Simulation summary

## Mn5PtCo6 (Cmmm)
r²SCAN results
remark: another spin order may be lower
net moment: 27.04 μB/formula unit

## GaNi$_2$AgF$_8$ (Cmmm, orthorhombic)
GGA-PBEsol results
remark: other calculations of this phase find no net moment
net moment per formula unit: 4.00 μB